crystal  symmetry  theory  result
La4Sb2AsS  P2/m  r2SCAN+rVV10  Sb 5p-band center vs. EF (occupied states) -2.14 eV; number of 4s electrons per arsenic atom in filled states 1.5; As 4s-band center vs. EF (occupied states) -10.47 eV; number of 4p electrons per arsenic atom in filled states 3.8; As 4p-band center vs. EF (occupied states) -2.51 eV; number of 3p electrons per sulfur atom in filled states 4.6
Ge1 Mn2 S4  Fd-3m  r2SCAN meta-GGA  S 3p-band center vs. EF (occupied states) -3.45 eV
Cr1 Ge1 Te4  Imma  r2SCAN+rVV10  Te 5s-band center vs. EF (occupied states) -10.95 eV; number of 5p electrons per tellurium atom in filled states 4.2; Te 5p-band center vs. EF (occupied states) -2.51 eV
Ge1 Rh1 Te4  Cmc2₁  r2SCAN+rVV10  Te 5s-band center vs. EF (occupied states) -11.38 eV; number of 5p electrons per tellurium atom in filled states 4.0; Te 5p-band center vs. EF (occupied states) -3.08 eV
Cu3AsSe2S2  C2  r2SCAN meta-GGA  Se 4p-band center vs. EF (occupied states) -3.86 eV; number of 3p electrons per sulfur atom in filled states 4.7; S 3p-band center vs. EF (occupied states) -4.54 eV
Y2Sc4In3C3  C2/c  r2SCAN meta-GGA  C 2p-band center vs. EF (occupied states) -1.90 eV
Se1 Te5 Y6  C2/m  r2SCAN+rVV10  Se 4p-band center vs. EF (occupied states) -5.48 eV
Bi1 La4 P1 Sb2  P2/m  r2SCAN+rVV10  P 3p-band center vs. EF (occupied states) -1.86 eV